Simulation summary

When LaMg₂Ni₉ in R-3m, rhombohedral is calculated with r2SCAN, the K0 is 140 GPa. When Ba2Au4ZnSi3 in P-4m2 is calculated with r2SCAN, the n(Si 3p) per atom summed over filled states is 3.4 and the DOS-weighted average of E − EF over occupied Si 3p states is -3.05 eV. When Sc₂Co₃Ge₅ in C2/c, monoclinic is calculated with r2SCAN, the total magnetic moment per atom is 0.00 μ_B/atom. When V3Mn20C6 in I4/mmm is calculated with r2SCAN, the atomic volume is 10.6 A^3/atom. We ran r2SCAN on BaLa₂Ni₄Ga₂ in C2/m, monoclinic and found that its avg. Bader vol. (Ba) is 26.3 Å^3, its avg. Bader vol. (La) is 23.9 Å^3, its avg. Bader vol. (Ni) is 17.6 Å^3 and its avg. Bader vol. (Ga) is 19.8 Å^3. When VO₂ in Cmcm, orthorhombic is calculated with r2SCAN (remark: doubtful: the run may have ended in a false, metastable or unconverged electronic or spin state), the density of electronic states g(E) within roughly 0.4 eV on either side of the Fermi level is 0.385 states/eV per atom. When P42/mnm RuIn3(100) on I-43d Sc4C3(100) is calculated with r²SCAN+rVV10 with HSE06 band edges, the VBO (film − the substrate) is -0.23 eV and the CBO (film − the substrate) is -0.64 eV. When the MoSi₂(001)/Y₃Ge₅(011) interface is calculated with r²SCAN+rVV10, the work per unit area to separate the interface into two free surfaces is 2.05 J/m², the smallest cross-interface atomic separation is 2.39 Å and the CPD is 0.409 eV. When ordered HgSn₀.₅Si₀.₅P₂ in I-4, tetragonal (at a temperature of 600 K) is calculated with r2SCAN, the phonon frequency below which 50% of the heat is carried for a grain size of 100 nm is 33 cm-1 and the phonon frequency below which 90% of the heat is carried for a grain size of 100 nm is 115 cm-1. When Sr₂TiIrO₆ in Fm-3m, cubic is calculated with r2SCAN, the total magnetic moment per atom is 0.10 μ_B/atom. We ran r²SCAN with HSE06 band edges on a Sn dopant on a Ga site (Sn_Ga) in BaGaF₅ in P2₁2₁2₁, orthorhombic and found that its emission linewidth at 300 K for hole capture by the -1 charge state is 0.83 eV. We ran r2SCAN on Sr₂VO₃(PO₄) in Cm, monoclinic and found that its optical dielectric constant is 2.94, its ε0 − ε∞ is 4.74, its refr. index is 1.71, its optical anisotropy Δn is 0.039, its reflectivity below the band gap is 0.069 and its electronic contribution to the polarizability is 16.1 Å³ per formula unit.